{"formula": "titania", "sg": "C2/m, monoclinic", "xc": "r²SCAN", "E_form [eV per atom]": -3.3, "experimental value": "TiO2 (phase not stated): formation enthalpy = -939.7 kJ/mol (298.15 K)"}
{"formula": "PtRhCoFe", "sg": "I-4m2, tetragonal", "xc": "r²SCAN", "modulus of elasticity in shear [GPa]": 90.6, "Young's modulus E [GPa]": 238, "Poisson's ratio": 0.31, "crystallographic density D_x [g cm⁻³]": 12.8, "bulk modulus [GPa]": 206, "universal anisotropy index A^U": 1.7}
{"formula": "Pt2PdAs", "sg": "Cmcm, orthorhombic", "xc": "r²SCAN", "hyperbolic bandwidth [eV]": 0.00, "average imaginary part of the interband relative permittivity (800–2500 nm)": 31}
{"formula": "CdBF4Br", "sg": "C2/m, monoclinic", "xc": "HSE", "calculated E_g (direct) [eV]": 4.70, "calculated SOC-corrected band gap [eV]": 4.62}
{"formula": "W3Te4Se2", "sg": "P-6m2, hexagonal", "xc": "r2SCAN+SOC", "spin-splitting energy ΔE (VB) [meV]": 470, "SOC-induced conduction-band spin splitting [meV]": 18}
{"formula": "CaMgSb", "sg": "I4/mmm", "case": "Hf substituting for Ca, 1 in 18", "xc": "GGA-PBEsol", "remark": "doubtful", "energy of substitution [eV]": 1.7}
{"formula": "RbKTe", "sg": "F-43m, cubic", "xc": "HSE", "crystallographic density D_x [g cm⁻³]": 2.836, "mean NN distance [Å]": 3.633, "a-axis lattice constant [Å]": 8.390, "mean distance between the potassium site and the 4 closest atoms [Å]": 3.633}
{"formula": "Ta3Zn2Bi3O14", "sg": "R-3m, rhombohedral", "xc": "r²SCAN", "energy above the hull (EAH) [meV/atom]": 64, "crystal binding energy relative to isolated atoms [eV per atom]": 5.56, "crystallographic density D_x [g cm⁻³]": 8.96, "heat of formation with spin-orbit effects included [eV per atom]": -2.145}
{"formula": "Al2FeTeO8", "sg": "Cmmm, orthorhombic", "xc": "r2SCAN+U shifted to the HSE06 gap", "refractive index for 589 nm light polarised parallel to the a-axis": 2.40, "refractive index at 589 nm for light polarized along b": 2.06, "refractive index along the c axis at 589 nm": 2.26}
{"formula": "stannite-type ZnCu2SiTe4", "xc": "r²SCAN", "fixed-lattice el-ph contribution to dE_g/dT at 300 K [meV/K]": -0.13, "fixed-lattice el-ph contribution to ΔE_g(ZPR) [meV]": -21, "constant-volume vibrational band-gap renormalisation at 300 K [meV]": -50}
{"formula": "HgNa2Rb2As2", "sg": "R-3m, rhombohedral", "xc": "GGA-PBEsol", "conduction-band effective mass [m_0]": 0.23}
{"formula": "LaBi8Fe7B16O48", "sg": "R-3, rhombohedral", "xc": "r2SCAN+U", "largest local moment [μ_B]": 4.08, "saturation magnetization [T]": 0.07, "lowest energy among non-FM spin configurations, referenced to FM [meV per magnetic atom]": -7}